## rock salt titanium carbide, element: C, hole: whole
r²SCAN, with a whole hole results
position of the first maximum in the first derivative of the full-core-hole C K-edge XAS spectrum: 281.6 eV
C K-edge first-peak energy with a full core hole: 284.9 eV
full-core-hole (FCH) C 1s photoabsorption cross section at the lowest-energy peak: 2.614 Mb
energy of the strongest C K-edge peak (full core hole): 284.9 eV